Computed values

Crystal, Symmetry, System, Functional, Remark, Result, lab value
Ba₃Sb₂S₇, #15, at 600 kelvin, r2SCAN+rVV10, -, lattice thermal conductivity within one 100 nm grain (a) 0.54 W/(m K); lattice thermal conductivity within one 100 nm grain (b) 0.53 W/(m K); lattice thermal conductivity within one 100 nm grain (c) 0.57 W/(m K), -
Ho2Ti2O5S2, I4/mmm, -, r2SCAN, 4f levels left out, energy above hull 0.0 meV/atom; density 5.87 g/cm³, -
TaYbRa₂O₆, #225, -, r2SCAN, -, field gradient Vzz (Ra) -0.28 ×10²¹ V/m²; field gradient's asymmetry (Ra) 0.00; field gradient Vzz (Ta) -0.51 ×10²¹ V/m²; field gradient's asymmetry (Ta) 0.00; quadrupole coupling size (Ta) 39.2 MHz; highest NQR line (Ta) 8.40 MHz, -
Ti2CSi, P63/mmc, "+1.5% biaxial strain in the (0001) plane, other dimensions held", mBEEF, -, "density of states within about 0.2 eV of the Fermi level 0.387 states/eV per atom; energy relative to the unstrained cell 6.541 meV/atom; mean in-plane stress, positive in tension 5.709 GPa", -
LiH3O2, C2/m, -1.5% biaxial strain in the (001) plane, HSE06+BSE, -, binding energy of the lowest direct exciton 1.288 eV; energy of the lowest bright exciton 5.827 eV; refractive index at 589 nm with excitons 1.581, "unstrained LiH3O2 (monoclinic, C2/m): refractive index = 1.46 (at 589 nm, least principal value, 298 K)"
AlZnAu₆Mg₂, #2, -, r2SCAN, -, absorption of a small sphere in water (400 to 700 nm) 18 μm²/μm³; absorption of a small sphere in water (700 to 1350 nm) 2.9 μm²/μm³, -
Al₇Pd₄Mg₃, #12, -, r2SCAN, -, interband ε2 (0.5 eV) 117; interband ε2 (0.75 eV) 76; interband ε2 (1 eV) 48; interband ε2 (1.25 eV) 38; interband ε2 (1.5 eV) 31; interband ε2 (2 eV) 21, -
IrPb₁₅K₈Cs₈Cl₄₈, #1, -, r2SCAN+rVV10, -, energy of formation -1.74 eV per atom, -